We ran r2SCAN meta-GGA on kappa-phase Hf₉Re₄B and found that its net magnetic moment is 0.00 μB/formula unit.

We ran r2SCAN meta-GGA on MnCoSi in P6₃/mmc (remark: other calculations of this phase find no net moment) and found that its net magnetic moment is 3.25 μB/formula unit.

When SrCaTiGeO₆ in I4̄ is calculated with HSE06 hybrid DFT, the net magnetic moment is 0.00 μB/formula unit.

We ran DFT (PBEsol) on Fe₆AlSi in P6̄m2 (remark: another spin order may be lower) and found that its net magnetic moment is 11.85 μB/formula unit.